Calculated properties

crystal; space group; functional; result
intermetallic Hf5Rh6Pd; Immm; DFT (r2SCAN); "Im ε_inter at ħω = 3 eV 15; Im ε_inter at ħω = 5 eV 14"
intermetallic Au2Zn4Ga; C2/m; DFT (r2SCAN); "Im ε_inter at ħω = 3 eV 13; Im ε_inter at ħω = 5 eV 3.6"
LiMgPtGe (lithium magnesium platinum germanide); F-43m; DFT (r2SCAN); "Im ε_inter at ħω = 3 eV 10; Im ε_inter at ħω = 5 eV 8.3"
LaYNi2P2; P-3m1; DFT (r2SCAN); "Im ε_inter at ħω = 3 eV 9.3; Im ε_inter at ħω = 5 eV 7.2"
Zr9W4B (zirconium tungsten boride); P63/mmc; DFT (r2SCAN); "Im ε_inter at ħω = 0.5 eV 87; Im ε_inter at ħω = 0.75 eV 61; Im ε_inter at ħω = 1 eV 42; Im ε_inter at ħω = 1.25 eV 39; Im ε_inter at ħω = 1.5 eV 32; Im ε_inter at ħω = 2 eV 27"
LaScRh; P4/nmm; DFT (r2SCAN); "Im ε_inter at ħω = 0.5 eV 46; Im ε_inter at ħω = 0.75 eV 29; Im ε_inter at ħω = 1 eV 26; Im ε_inter at ħω = 1.25 eV 17; Im ε_inter at ħω = 1.5 eV 16; Im ε_inter at ħω = 2 eV 15"
Hf8Zn2C3N3; P-3m1; DFT (r2SCAN); "Im ε_inter at ħω = 3 eV 10; Im ε_inter at ħω = 5 eV 6.3"
SrCu2Ga; R-3m; DFT (r2SCAN); "Im ε_inter at ħω = 0.5 eV 19; Im ε_inter at ħω = 0.75 eV 13; Im ε_inter at ħω = 1 eV 15; Im ε_inter at ħω = 1.25 eV 17; Im ε_inter at ħω = 1.5 eV 15; Im ε_inter at ħω = 2 eV 5.4"
intermetallic Mg2Cu5Ga4; Fmmm; DFT (r2SCAN); "Im ε_inter at ħω = 3 eV 12; Im ε_inter at ħω = 5 eV 5.3"
Au2ZrSn; I4/mmm; DFT (r2SCAN); "Im ε_inter at ħω = 3 eV 14; Im ε_inter at ħω = 5 eV 9.2"
intermetallic SrMgInAl2; Imm2; DFT (r2SCAN); "Im ε_inter at ħω = 0.5 eV 15; Im ε_inter at ħω = 0.75 eV 18; Im ε_inter at ħω = 1 eV 25; Im ε_inter at ħω = 1.25 eV 23; Im ε_inter at ħω = 1.5 eV 25; Im ε_inter at ħω = 2 eV 31"
intermetallic La3Mg2Ag; Cmmm; DFT (r2SCAN); "Im ε_inter at ħω = 0.5 eV 58; Im ε_inter at ħω = 0.75 eV 35; Im ε_inter at ħω = 1 eV 32; Im ε_inter at ħω = 1.25 eV 33; Im ε_inter at ħω = 1.5 eV 25; Im ε_inter at ħω = 2 eV 14"
intermetallic MgIn12Sn3; P4/mmm; DFT (r2SCAN); "Im ε_inter at ħω = 3 eV 5.4; Im ε_inter at ħω = 5 eV 1.1"
YPd7Cu5; Imm2; DFT (r2SCAN); "Im ε_inter at ħω = 0.5 eV 92; Im ε_inter at ħω = 0.75 eV 41; Im ε_inter at ħω = 1 eV 27; Im ε_inter at ħω = 1.25 eV 25; Im ε_inter at ħω = 1.5 eV 26; Im ε_inter at ħω = 2 eV 19"
Ca2Rh5GaSi2 (calcium rhodium gallium silicide); P4/mbm; DFT (r2SCAN); "Im ε_inter at ħω = 3 eV 10; Im ε_inter at ħω = 5 eV 8.1"
WMo2MnB4 (tungsten molybdenum manganese boride); Amm2; DFT (r2SCAN); "Im ε_inter at ħω = 3 eV 15; Im ε_inter at ħω = 5 eV 13"
intermetallic Mg4Ag; I4/mmm; DFT (r2SCAN); "Im ε_inter at ħω = 3 eV 2.9; Im ε_inter at ħω = 5 eV 0.82"
intermetallic Sc3Au2Zn7; R-3m; DFT (r2SCAN); "Im ε_inter at ħω = 0.5 eV 102; Im ε_inter at ħω = 0.75 eV 61; Im ε_inter at ħω = 1 eV 34; Im ε_inter at ħω = 1.25 eV 20; Im ε_inter at ħω = 1.5 eV 13; Im ε_inter at ħω = 2 eV 8.8"
intermetallic TbAuIn; P-62m; DFT (r2SCAN); "Im ε_inter at ħω = 3 eV 18; Im ε_inter at ħω = 5 eV 5.7"
La3SbN; P4/mbm; r²SCAN+rVV10; "Im ε_inter at ħω = 0.5 eV 63; Im ε_inter at ħω = 0.75 eV 40; Im ε_inter at ħω = 1 eV 23; Im ε_inter at ħω = 1.25 eV 12; Im ε_inter at ħω = 1.5 eV 11; Im ε_inter at ħω = 2 eV 4.4"
intermetallic La2Pd3AgGa4; P-4m2; DFT (r2SCAN); "Im ε_inter at ħω = 3 eV 6.1; Im ε_inter at ħω = 5 eV 5.9"
Zr2NbCu; P4/mmm; DFT (r2SCAN); "Im ε_inter at ħω = 0.5 eV 85; Im ε_inter at ħω = 0.75 eV 55; Im ε_inter at ħω = 1 eV 46; Im ε_inter at ħω = 1.25 eV 37; Im ε_inter at ħω = 1.5 eV 23; Im ε_inter at ħω = 2 eV 18"
tau-MnAl; P4/mmm; DFT (r2SCAN); "Im ε_inter at ħω = 0.5 eV 43; Im ε_inter at ħω = 0.75 eV 43; Im ε_inter at ħω = 1 eV 33; Im ε_inter at ħω = 1.25 eV 30; Im ε_inter at ħω = 1.5 eV 23; Im ε_inter at ħω = 2 eV 18"
La3Ni2Ga7; R-3m; DFT (r2SCAN); "Im ε_inter at ħω = 3 eV 15; Im ε_inter at ħω = 5 eV 8.0"
intermetallic Ta2FeNi9; P4/mmm; DFT (r2SCAN); "Im ε_inter at ħω = 0.5 eV 19; Im ε_inter at ħω = 0.75 eV 25; Im ε_inter at ħω = 1 eV 34; Im ε_inter at ħω = 1.25 eV 51; Im ε_inter at ħω = 1.5 eV 50; Im ε_inter at ħω = 2 eV 36"
NpRh3; Pm-3m; DFT (r2SCAN); "Im ε_inter at ħω = 0.5 eV 59; Im ε_inter at ħω = 0.75 eV 50; Im ε_inter at ħω = 1 eV 50; Im ε_inter at ħω = 1.25 eV 30; Im ε_inter at ħω = 1.5 eV 32; Im ε_inter at ħω = 2 eV 24"
Ca2Cu4ZnGe3 (calcium copper zinc germanide); P-4m2; DFT (r2SCAN); "Im ε_inter at ħω = 3 eV 7.0; Im ε_inter at ħω = 5 eV 7.3"
ordered NiGa0.8Al0.2; P4/mmm; DFT (r2SCAN); "Im ε_inter at ħω = 3 eV 8.1; Im ε_inter at ħω = 5 eV 7.2"
YRuIn5; P4/mmm; DFT (r2SCAN); "Im ε_inter at ħω = 0.5 eV 54; Im ε_inter at ħω = 0.75 eV 29; Im ε_inter at ħω = 1 eV 25; Im ε_inter at ħω = 1.25 eV 26; Im ε_inter at ħω = 1.5 eV 22; Im ε_inter at ħω = 2 eV 20"
DyFe2B2 (dysprosium iron boride); I4/mmm; DFT (r2SCAN); "Im ε_inter at ħω = 3 eV 14; Im ε_inter at ħω = 5 eV 9.4"
Ba4Pd3Si (barium palladium silicide); Pmm2; DFT (r2SCAN); "Im ε_inter at ħω = 0.5 eV 20; Im ε_inter at ħω = 0.75 eV 18; Im ε_inter at ħω = 1 eV 17; Im ε_inter at ħω = 1.25 eV 16; Im ε_inter at ħω = 1.5 eV 12; Im ε_inter at ħω = 2 eV 13"
Sr2Ru2GeN; Immm; DFT (r2SCAN); "Im ε_inter at ħω = 0.5 eV 14; Im ε_inter at ħω = 0.75 eV 7.2; Im ε_inter at ħω = 1 eV 10; Im ε_inter at ħω = 1.25 eV 14; Im ε_inter at ħω = 1.5 eV 11; Im ε_inter at ħω = 2 eV 11"